Computed values

| Compound | Symmetry | Method | Volume of the unit cell (Z = 2) [Å³] |
|---|---|---|---|
| GaAlBAs3 | Pm | PBEsol | 233.2 |